Calculated properties

compound & space group & method & result \\
\hline
Ag3 Ba2 La1 O6 & P4/mmm & r2SCAN meta-GGA & cell volume 211.4 Å³; number of atoms in the cell 12 \\
Mo3 S7 Te1 W1 & P3m1 & PBE+D3(BJ) & volume of the unit cell 216.7 Å³; number of formula units Z 1; volume per atom 18.06 Å³ \\
L10 TiGa & - & r2SCAN meta-GGA & cell volume (Z = 1) 30.86 Å³; volume per atom 15.43 Å³ \\
Al16 Co6 Ni1 Sc6 & Fm-3m & DFT (PBE) & unit-cell volume (116 atoms) 1759 Å³ \\